DFT results

r²SCAN+SOC predicts that n-type carriers in NiKIO6 in P312 (remark: The electrons are so heavy that they may hop rather than move in bands, which the calculation assumes) has a Seebeck coefficient at 900 K and a carrier concentration of 1e+18 cm⁻³ of -832 μV/K, a Seebeck coefficient at 900 K and a carrier concentration of 1e+19 cm⁻³ of -635 μV/K, a Seebeck coefficient at 900 K and a carrier concentration of 1e+20 cm⁻³ of -436 μV/K and a Seebeck coefficient at 900 K and a carrier concentration of 1e+21 cm⁻³ of -236 μV/K.